HfZrAgAu [P4mm] by r²SCAN -> shear modulus 58.4 GPa, Young's modulus 153 GPa, Poisson ratio 0.31, density 12.2 g/cm³, hydrostatic bulk modulus 133 GPa, universal anisotropy index 0.77
alpha-quartz SiO2 [P3221], As-F pair (As_Si–F_i) by PBE0 (remark: the host may rearrange around As_Si–F_i(-2)) -> transition level above valence band (0/-2) 5.94 eV
Sr3AlO4F [I4/mcm], p-type transport by r2SCAN + SOC -> Seebeck coefficient at 600 K (doping 1e+18 per cm³) 765 μV/K, Seebeck coefficient at 600 K (doping 1e+19 per cm³) 567 μV/K, Seebeck coefficient at 600 K (doping 1e+20 per cm³) 369 μV/K, Seebeck coefficient at 600 K (doping 1e+21 per cm³) 176 μV/K
Cd2GeSiAs2P2 [C2] by PET-OMAD-S (machine-learned potential) -> volume 22.9 Å³ per atom
Tl3SbO7 [Cmcm] by r²SCAN -> absorption of a small sphere in water (400 to 700 nm) 7.3 μm²/μm³, absorption of a small sphere in water (700 to 1350 nm) 2.0 μm²/μm³
C16H16BFeP [P-1] by r2SCAN+rVV10 -> mean electron mass 17.00 electron masses
CsMoF4 [P21/c] by r2SCAN+U -> mean electron mass 1.10 electron masses
BaY2MgO5 [Immm], electrons by HSE06 + SOC -> Seebeck coefficient at 600 K (doping 1e+18 per cm³) -548 μV/K, Seebeck coefficient at 600 K (doping 1e+19 per cm³) -352 μV/K, Seebeck coefficient at 600 K (doping 1e+20 per cm³) -168 μV/K, Seebeck coefficient at 600 K (doping 1e+21 per cm³) -56 μV/K
Sc5CP2 [Pbam], (100) facet, Sc termination above Sc and P by r²SCAN -> tensile surface stress averaged over directions 1.2 N/m
Cs2YPu3O12 [C2/m] by r²SCAN -> energy above hull 78 meV/atom, cohesive energy 5.45 eV/atom, density 6.28 g/cm³, formation energy with spin-orbit coupling -2.795 eV/atom
LiInS2 [R-3m] by r2SCAN+rVV10 -> calculated band gap 2.12 eV [observed: LiInS2 (Pna21): band gap 3.57 eV (298 K)]
Ba3SrSc2Ta2O12 [P21/m] by r²SCAN -> volume 13.8 Å³ per atom
BeSnAsP [I212121] by r2SCAN shifted to the HSE06 gap -> refractive index at 589 nm (along a) 3.85, refractive index at 589 nm (along b) 3.81, refractive index at 589 nm (along c) 3.56
V [Im-3m] by r²SCAN -> isotropic shear modulus 29.3 GPa, isotropic Young's modulus 83.6 GPa, isotropic Poisson's ratio 0.428, elastic constant C11 280 GPa, elastic constant C12 152 GPa, elastic constant C13 152 GPa [observed: shear modulus 46.7 GPa (A2), Young's modulus 128 GPa (bcc, 298 K), Poisson's ratio 0.36 (293 K), C11 228 GPa (single crystal, 298 K, adiabatic), C12 119 GPa (cubic, single crystal, 293 K)]
ZnFeGaO4 [Imma], at a temperature of 300 K by r2SCAN+U -> lattice thermal conductivity 20 W/(m K), isotopically pure lattice thermal conductivity 21 W/(m K), lattice thermal conductivity in 100 nm grains 8.6 W/(m K), lattice thermal diffusivity 6.7 mm²/s, isochoric heat capacity 3.01 MJ/(m³ K), heat capacity weighted anharmonic linewidth percent of frequency 1.7
YFeGa [P4/nmm] by PBEsol+DMFT -> largest lasting moment of a d shell in the paramagnet 0.525 μB, largest instantaneous moment of a d shell 1.823 μB, mass enhancement of the quasiparticles 1.417
Hf2N2S [Immm], substitutional Si impurity at the N site (SiN) by r2SCAN with HSE06 band edges (remark: further charges may be stable) -> zero phonon line (electron capture at charge 0) 1.62 eV, relaxation energy (electron capture at charge 0) 0.51 eV, mean phonon energy (electron capture at charge 0) 45 meV, lower bound on the Huang Rhys factor (electron capture at charge 0) 11.2, classical barrier to nonradiative capture (electron capture at charge 0) 0.61 eV, emission peak if radiative (electron capture at charge 0) 1.11 eV
HfPd2Ag [P4/mmm] by HSE -> density of states within about 0.4 eV of the Fermi level 0.275 states/eV per atom
film of LaCuO3(01-12) on tetragonal BaTiO3(110) by r2SCAN+rVV10 -> shortest distance across 1.90 Å, interface dipole -2.82 eV
VZn [Cmme] by r²SCAN -> field gradient Vzz (V) 3.06 ×10²¹ V/m², field gradient's asymmetry (V) 0.45, quadrupole coupling size (V) 3.85 MHz, highest NQR line (V) 0.808 MHz, field gradient Vzz (Zn) 2.52 ×10²¹ V/m², field gradient's asymmetry (Zn) 0.65
AgAuH2F8 [C2/m] by r2SCAN+rVV10 -> nearest neighbours (H–F) 0.95 Å, nearest neighbours (Au–F) 1.91 Å, nearest neighbours (Ag–F) 2.38 Å
Cu3Au-type MnPt3 by PBEsol+DMFT -> largest lasting moment of a d shell in the paramagnet 3.900 μB, largest instantaneous moment of a d shell 4.015 μB
NiV(BO3)2 [P-1] by r2SCAN+U -> quadrupole coupling size (V) 11.9 MHz, highest NQR line (V) 2.52 MHz, field gradient Vzz (B) 2.81 ×10²¹ V/m², field gradient's asymmetry (B) 0.05, quadrupole coupling size (B) 2.76 MHz, highest NQR line (B) 1.38 MHz
Ni2TiGe [P63/mmc], (10-12) facet by learned potential, on a structure that it relaxed and DFT didn't -> adsorption energy of H by a learned potential, on a structure that it relaxed and DFT didn't -0.75 eV, adsorption energy of OH by a learned potential, on a structure that it relaxed and DFT didn't -1.68 eV, adsorption energy of H less that of OH by a learned potential, on a structure that it relaxed and DFT didn't 0.93 eV
4H-SiC [P63mc], O on C's site next to O on C's site by HSE -> binding energy (positive if they attract) (O_C(+1) + O_C(+1) → O_C–O_C(+2)) 1.38 eV, binding energy (positive if they attract) (O_C(0) + O_C(0) → O_C–O_C(0)) 1.33 eV, binding energy (positive if they attract) (O_C(0) + O_C(0) + e⁻ → O_C–O_C(-1)) 1.40 eV
Ti4GeN3 [P63/mmc], wavelength: 633, thickness: 10 by PBEsol, for the best-conducting or the mean polarisation (remark: above a zero of ε1 at 0.70 eV that is too damped to count) -> energy of the lowest plasmon for the best-conducting or the mean polarisation 15.31 eV
RaAuSeF [P4/nmm] by HSE -> calculated band gap 1.08 eV
6H-ZnS [P63mc], at 3 GPa by r²SCAN -> lowest optical phonon at the zone centre (negative if imaginary) 42.20 cm⁻¹, mean electronic relative permittivity 5.431, long-wavelength refractive index (mean over directions) 2.330, birefringence (extraordinary less ordinary index) 0.009 [observed: ZnS (phase not stated) at ambient pressure: electronic permittivity 5.2, refractive index 2.356 (Ag-activated); ZnS (wurtzite, P63mc) at ambient pressure: size of the birefringence 0.004 (single crystal, at 1400 nm)]
Cs2Pb(NO3)2Cl2 [I41/amd] by r²SCAN -> rms displacement along one axis at 0 K (Cs) 0.055 Å, rms displacement along one axis at 0 K (Pb) 0.039 Å, rms displacement along one axis at 0 K (N) 0.063 Å, rms displacement along one axis at 0 K (Cl) 0.071 Å, rms displacement along one axis at 0 K (O) 0.080 Å
ZnSb2 [I41/amd] by r2SCAN+rVV10 -> density 5.72 g/cm³, cohesive energy 2.46 eV/atom, states at Fermi level 0.068 per eV per atom
TiFeRuGe [F-43m] by HSE -> calculated least direct gap 1.49 eV, calculated band gap with spin-orbit coupling 1.34 eV
V10Mo [C2/m], (100) facet, 5.3 Å slab by r²SCAN -> density of states within about 0.2 eV of the Fermi level 1.361 states/eV per atom